First-principles data

crystal  symmetry  case  theory  highest power factor over relaxation time (300 K) [×10¹⁰ W/(m K² s)]  highest power factor over relaxation time (600 K) [×10¹⁰ W/(m K² s)]  highest power factor over relaxation time (900 K) [×10¹⁰ W/(m K² s)]
AuRhS$_2$  R$\bar{3}$m, No. 166  mobile electrons  HSE06 + spin-orbit coupling  17  49  96
NdCuOTe  P4/nmm, No. 129  p-type conduction  r²SCAN + spin-orbit coupling  4.9  17  32